DFT results

Within r2SCAN, Au2CaSrBa (C2/m, No. 12) is found to have an ε1 at 633 nm of -9.1 and an absorptive part ε2 of the complex permittivity for 633 nm light of 8.3.
Within r²SCAN + SOC, p-type transport in double perovskite TaGaCa2O6 (remark: The holes are so heavy that they may hop rather than move in bands, which the calculation assumes) is found to have a largest ratio of power factor to scattering time at 300 K of 14 ×10¹⁰ W/(m K² s), a largest ratio of power factor to scattering time at 600 K of 19 ×10¹⁰ W/(m K² s) and a largest ratio of power factor to scattering time at 900 K of 22 ×10¹⁰ W/(m K² s).
Within r2SCAN, InAu2Zr2 (P4/mbm, No. 127) is found to have a modulus of elasticity in shear of 45.4 GPa, a tensile modulus of 122 GPa, a negative ratio of transverse to axial strain of 0.35, a volumetric mass density of 11.1 g/cm^3, a bulk modulus B of 135 GPa and a universal elastic anisotropy index of 2.0.
Within r2SCAN, V3Ga2C (P4132) is found to have a formation energy of -0.46 eV/atom.
Within r2SCAN, Ir2Mg2P (P4/mbm, No. 127) is found to have a Mg-site Vzz of 2.19 ×10²¹ V/m², a Mg quadrupolar asymmetry parameter ηQ of 0.04, an abs(CQ) for Mg of 10.5 MHz, a highest-frequency Mg NQR line of 3.16 MHz, a P-site Vzz of 5.34 ×10²¹ V/m² and a P quadrupolar asymmetry parameter ηQ of 0.00.
Rb3UF8 (I4/mmm) was studied in r²SCAN+U, where its U magnetic moment equals 0.87 μB.
Within r2SCAN, AlNi2Lu2 (Immm, No. 71) is found to have a Lu 5d partial density of states at the Fermi level per eV per Lu atom of 0.48, a Lu 4f partial density of states at the Fermi level per eV per Lu atom of 0.003, a Ni 3d partial density of states at the Fermi level per eV per Ni atom of 0.41 and an Al 3p partial density of states at the Fermi level per eV per Al atom of 0.56.
ZnPd5Se (P4/mmm, No. 123) was studied in r2SCAN, where its plasma frequency ωp equals 3.0 eV, its vF,rms equals 0.48 ×10⁶ m/s, its sum of the spin-up and spin-down DOS at the Fermi energy equals 0.23 per eV per atom, its dimensionless electron–phonon coupling (EPC) strength λ equals 0.20, its transport electron-phonon coupling constant equals 0.22 and its median phonon energy weighted by α_tr²F(ω)/ω equals 9.3 meV.